Calculated properties

1. SnSi3O8 (Pmmm): rigid-ion Morse (force field) cell volume 110.6 Å³, number of formula units Z 1
2. cubic SrZrO3 (Pm-3m): LAK unit-cell volume (5 atoms) 72.85 Å³
3. Tl₇V₂O₁₀ (No. 143): r²SCAN unit cell volume 425.4 Å³, number of atoms in the cell 19, volume per atom 22.39 Å³
4. SrSi2-type BaSi₂: GGA-PBE unit cell volume (12 atoms) 308.0 Å³
5. wurtzite InAs (P63mc): rSCAN volume of the conventional unit cell (Z = 2) 113.4 Å³
6. ZrPtSi₂ (No. 31): GGA-PBE conventional cell volume 127.4 Å³, number of atoms in the cell 8, volume per atom 15.93 Å³
7. BaB₂H₂ (No. 164): GGA-PBE volume of the conventional unit cell 57.38 Å³, number of formula units Z 1
8. Sc3Ru4Al (Pmmm): r²SCAN conventional cell volume 124.2 Å³, number of atoms in the cell 8